With DFT (PBE), we obtain for PtPdSi (space group F-43m) a unit-cell volume (12 atoms) of 207.2 Å³ and a volume per atom of 17.27 Å³. With r2SCAN meta-GGA, we obtain for LiMoN2 (space group R3m) a unit-cell volume (hexagonal axes, Z = 3) of 115.4 Å³. With r2SCAN meta-GGA, we obtain for Cs2RbTaS2Se2 (space group Fmm2, no. 42) a unit-cell volume (Z = 4) of 1221 Å³ and a volume per atom of 38.15 Å³. Calculations on NaAgInGaTe4 (space group I-4) with PET-OMat-S+D3(BJ) (machine-learned potential) yield a unit-cell volume (Z = 2) of 535.8 Å³. Calculations on ordered InGa0.5Al0.5Se3 (space group P-6m2, no. 187) with TPSS yield a unit-cell volume of 250.6 Å³ and a number of atoms in the cell of 10. With r²SCAN+SOC, we obtain for Pt2Zn2Sn (space group P-3m1, no. 164) a unit-cell volume (Z = 1) of 88.32 Å³. With HSE06 hybrid DFT, we obtain for Cu2HgSiSe4 (space group I-42m, no. 121) a unit-cell volume (16 atoms) of 364.7 Å³. With MACE-MPA-0 (machine-learned potential), we obtain for calcium pyroantimonate (Ca2Sb2O7) (space group P21, no. 4) a unit-cell volume of 583.7 Å³, a number of atoms in the cell of 44 and a volume per atom of 13.27 Å³.